Formula	Theory	Result
P21/c TaON(100) on R-3 BaSnF6(10-10)	r2SCAN+rVV10	W_sep 1.31 J/m2; shortest nearest-neighbor distance across the interface 1.93 angstrom; interface dipole potential 0.535 eV
tetragonal BaTiO3 (110) with a trigonal Si3N4 (10-10) overlayer	r2SCAN+rVV10	W_sep 2.90 J/m2; shortest nearest-neighbor distance across the interface 1.66 angstrom; interface dipole potential 4.70 eV
rhombohedral YOF (0001) with a rhombohedral Sb2Te2Se (0001) overlayer	r2SCAN+rVV10	W_sep 0.24 J/m2; shortest nearest-neighbor distance across the interface 3.18 angstrom; interface dipole potential 0.05 eV
tetragonal HfH2 (101) with an orthorhombic V6Si5 (110) overlayer	r2SCAN+rVV10	W_sep 2.90 J/m2; shortest nearest-neighbor distance across the interface 1.85 angstrom; contact potential difference Φ(V6Si5) − Φ(HfH2) 1.12 eV